First-principles data

We ran r2SCAN+rVV10 on CuNi₂Te₃ in P2₁/m, #11 and found that its volume-normalized absorption cross section of a small nanosphere in water (400–700 nm) is 25 μm²/μm³ and its volume-normalized absorption cross section of a small nanosphere in water (700–1350 nm) is 6.3 μm²/μm³.
When Ba2LaRuO6 in P-1 (at 8 GPa) is calculated with DFT-PBEsol (remark: not the ground state), the lowest ω_opt(Γ) (< 0 if imaginary) is 65.63 cm-1.